Calculated properties

## film of cubic Cu3NbSe4(100) on orthorhombic RuP2(101)
r²SCAN+rVV10 results
shortest nearest-neighbor distance across the interface: 2.33 Å

## cesium aluminum arsenide (Cs3AlAs2) (P21/c, No. 14), (10-1)-oriented surface, outermost layer Cs, subsurface Cs and 2 Cs
r²SCAN+rVV10 results
empty surface state depth below EC: 0.29 eV
mean in-plane tensile surface stress: 0.3 N/m

## copper silicide (Cu3Si2) (C2/m, No. 12), on the lattice of Cu3Ga2
r²SCAN results
near-Fermi-level density of states (DOS, window half-width ≈ 0.2 eV): 0.304 states/eV per atom
direction-averaged ωp: 7.416 eV
bulk resistivity × MFP, directional mean: 8.707 10⁻¹⁶ Ω m²

## Ag2PuCl6 (P21/c)
r²SCAN+rVV10 results
magnetization M: 0.44 Bohr magnetons per atom

## nickel zinc boride (Ni3ZnB2) (C2/m, No. 12)
r²SCAN results
R at λ = 450 nm: 46 %
R at λ = 550 nm: 51 %
R at λ = 633 nm: 52 %
R at λ = 650 nm: 52 %

## Sn(SeO3)2 (P21/c, No. 14), F dopant on an O site, site 4e at 0.28 0.16 0.2
DD-RSH-CAM results
(+/0) charge transition level above the VBM: 3.40 eV
(+/0) charge transition level below the CBM: 3.35 eV
(0/−) charge transition level above the VBM: 4.95 eV
(0/−) charge transition level below the CBM: 1.79 eV

## Rh-In compound Rh3In (Pm-3m, No. 221), on the lattice of Pt3In
PET-OMat-S (machine-learned potential) results
lowest optical-branch frequency at the BZ center (negative for an imaginary mode): 82.30 cm⁻¹

## AgAlGe2O6 (C2/c, No. 15), N dopant on an O site, site 8f at 0.15 0.46 0.47, in equilibrium with the phases into which the crystal would decompose
r²SCAN with HSE06 band edges results
remark: further charges may be stable
energy of formation for net charge +1 with the electron chemical potential at the VBM: 5.07 eV
energy of formation for net charge 0 with the electron chemical potential at the VBM: 4.36 eV
energy of formation for net charge -1 with the electron chemical potential at the VBM: 5.94 eV